Calculated properties

With DFT-HSE06, we obtain for IrPdCuGa (F-43m) a unit cell volume (Z = 4) of 215.9 Å³.

Calculations on orthorhombic calcium hafnate with r²SCAN+rVV10 yield a unit cell volume (Z = 4) of 251.8 Å³.